r2SCAN+rVV10 with HSE06 band edges gives the Cu(110) (Fm-3m)/ZnSe2(110) (Pa-3) interface (remark: this method failed a lab check: a barrier's change between two metals on one substrate) an E_c − E_F at the interface of 1.16 eV and an E_F − E_v at the interface of 0.495 eV. r2SCAN with HSE06 band edges gives Ti5Sn3 deposited on GaN(0001) (remark: this method failed its lab check) an E_c − E_F at the interface of 0.19 eV and an E_F − E_v at the interface of 2.96 eV. r2SCAN+rVV10 with HSE06 band edges gives the Cu(111) (Fm-3m)/TeO2(100) (P4_12_12) interface (remark: this method failed a lab check: a barrier's change between two metals on one substrate) an E_c − E_F at the interface of 1.53 eV and an E_F − E_v at the interface of 2.60 eV. r2SCAN with HSE06 band edges predicts that HfH2 deposited on Si(100) (remark: this method failed its lab check) has an E_c − E_F at the interface of 0.24 eV and an E_F − E_v at the interface of 0.88 eV. r2SCAN+rVV10 with HSE06 band edges predicts that the Al(110) (Fm-3m)/SrCN2(01-12) (R-3m) interface, coincidence cell 2 (remark: this method failed a lab check: a barrier's change between two metals on one substrate) has an E_c − E_F at the interface of 1.52 eV and an E_F − E_v at the interface of 2.89 eV. r2SCAN+rVV10 with HSE06 band edges gives the TiN(100)–1L-WS2 interface (remark: this method failed a lab check: a barrier's change between two contacts, against spectra) an E_c − E_F at the interface of 0.137 eV and an E_F − E_v at the interface of 1.929 eV. r2SCAN with HSE06 band edges predicts that V3Si on 3C-SiC(001) (remark: this method failed its lab check) has an E_c − E_F at the interface of 0.26 eV and an E_F − E_v at the interface of 1.96 eV. r2SCAN+rVV10 with HSE06 band edges gives the FePt(100) (P4/mmm)/BN(0001) (P6_3/mmc) interface (remark: this method failed a lab check: a barrier's change between two metals on one substrate) an E_c − E_F at the interface of 2.18 eV and an E_F − E_v at the interface of 3.34 eV. r2SCAN with HSE06 band edges predicts that Y3Si5 on Si(110), with segregated Te (remark: this method failed its lab check) has an E_c − E_F at the interface of 0.23 eV and an E_F − E_v at the interface of 0.89 eV. r2SCAN with HSE06 band edges gives ErAs deposited on GaN(000-1) (remark: this method failed its lab check; 4f levels left out) an E_c − E_F at the interface of 0.83 eV and an E_F − E_v at the interface of 2.32 eV. r2SCAN+rVV10 with HSE06 band edges predicts that monolayer WSSe (Se side down) on Sb(01-12) (remark: this method failed a lab check: a barrier's change between two contacts, against spectra) has an E_c − E_F at the interface of 0.936 eV and an E_F − E_v at the interface of 0.994 eV. r2SCAN+rVV10 with HSE06 band edges predicts that P-6m2 MoP(0001) on R-3m RbSmO2(0001) (remark: this method failed a lab check: a barrier's change between two metals on one substrate; 4f levels left out) has an E_c − E_F at the interface of 4.23 eV and an E_F − E_v at the interface of 0.66 eV. HSE06 gives Ni_Ti at the TiSi(101)/Si(001) interface (1.69×10¹⁴ per cm²) (remark: another sort of site lies lower; a lone dopant may differ; an idealized interface; the same calculation in r2SCAN failed its lab check) an electron Schottky barrier height of 0.72 eV and a SBH for holes of 0.44 eV. r2SCAN+rVV10 with HSE06 band edges gives the Ti2GaN(0001) (P6_3/mmc)/CsCl(110) (Pm-3m) interface (remark: this method failed a lab check: a barrier's change between two metals on one substrate) an E_c − E_F at the interface of 1.60 eV and an E_F − E_v at the interface of 4.99 eV. r2SCAN+rVV10 with HSE06 band edges predicts that P4/mmm BaNb4O6(001) on F-43m CdTe(100) (remark: this method failed a lab check: a barrier's change between two metals on one substrate) has an E_c − E_F at the interface of -0.118 eV and an E_F − E_v at the interface of 1.41 eV. r2SCAN+rVV10 with HSE06 band edges predicts that the Ni2Si(001) (Pnma)/K3OI(100) (Pm-3m) interface (remark: this method failed a lab check: a barrier's change between two metals on one substrate) has an E_c − E_F at the interface of -0.110 eV and an E_F − E_v at the interface of 2.47 eV. r2SCAN+rVV10 with HSE06 band edges gives the TiAl(110) (P4/mmm)/AgCu2PS4(010) (Pmn2_1) interface (remark: this method failed a lab check: a barrier's change between two metals on one substrate) an E_c − E_F at the interface of 1.47 eV and an E_F − E_v at the interface of 1.03 eV. r2SCAN+rVV10 with HSE06 band edges gives the TaB2(10-12) (P6/mmm)/CaO(100) (Fm-3m) interface (remark: this method failed a lab check: a barrier's change between two metals on one substrate) an E_c − E_F at the interface of 1.16 eV and an E_F − E_v at the interface of 4.15 eV. r2SCAN+rVV10 with HSE06 band edges gives the ZrRh3(110) (Pm-3m)/InAs(110) (F-43m) interface, coincidence cell 2 (remark: this method failed a lab check: a barrier's change between two metals on one substrate) an E_c − E_F at the interface of -0.300 eV and an E_F − E_v at the interface of 0.591 eV. r2SCAN with HSE06 band edges predicts that VH2 deposited on 6H-SiC(000-1) (remark: this method failed its lab check) has an E_c − E_F at the interface of 0.93 eV and an E_F − E_v at the interface of 1.98 eV. r2SCAN+rVV10 with HSE06 band edges predicts that the TaO2(100) (P4_2/mnm)/SiO2(101) (I-42d) interface (remark: this method failed a lab check: a barrier's change between two metals on one substrate) has an E_c − E_F at the interface of 2.70 eV and an E_F − E_v at the interface of 5.12 eV. r2SCAN+rVV10 with HSE06 band edges predicts that the Ag3Sn(001) (Pmmn)/LaP(100) (Fm-3m) interface (remark: this method failed a lab check: a barrier's change between two metals on one substrate) has an E_c − E_F at the interface of -0.37 eV and an E_F − E_v at the interface of 0.44 eV. r2SCAN+rVV10 with HSE06 band edges predicts that the BaAg5(0001) (P6/mmm)/AlInP2(100) (P-4m2) [zincblende (110)] interface (remark: this method failed a lab check: a barrier's change between two metals on one substrate) has an E_c − E_F at the interface of 1.07 eV and an E_F − E_v at the interface of 1.12 eV. r2SCAN+rVV10 with HSE06 band edges gives the TiC(100) (Fm-3m)/BaSnO3(110) (Pm-3m) interface, coincidence cell 3 (remark: this method failed a lab check: a barrier's change between two metals on one substrate) an E_c − E_F at the interface of -0.490 eV and an E_F − E_v at the interface of 3.07 eV.